Calculated properties

When PbSnSTe [R3m] is calculated with GGA-PBE, the unit cell volume (hexagonal axes, 12 atoms) is 360.7 Å³.